compound  space group  functional  result
AgCu$_2$Hf$_3$S$_8$  R-3m  r2SCAN+SOC  unit-cell volume (hexagonal axes) 843.7 Å³; number of formula units Z 3
Fe$_2$InZr$_6$  Immm  r2SCAN  unit-cell volume (36 atoms) 748.1 Å³
BiO$_6$Pb$_2$Ta  P4/mmm  PBE  unit-cell volume 156.7 Å³; number of formula units Z 1; volume per atom 15.67 Å³
CrK$_3$S$_4$  Fmm2  r2SCAN+rVV10  unit-cell volume 857.9 Å³; number of formula units Z 4; volume per atom 26.81 Å³
Sc2BO  Cmcm  r2SCAN  unit-cell volume (Z = 4) 193.6 Å³; volume per atom 12.10 Å³
HfP (hafnium monophosphide)  P6$_3$/mmc  LDA  unit-cell volume 70.36 Å³; number of atoms in the cell 4
AlLi$_7$Si$_2$  R-3m  PBE  unit-cell volume (hexagonal axes) 438.9 Å³; number of formula units Z 3
Ca$_3$Cr$_2$LaO$_{12}$Ti$_2$  P1  r2SCAN+U  unit-cell volume 223.8 Å³; number of formula units Z 1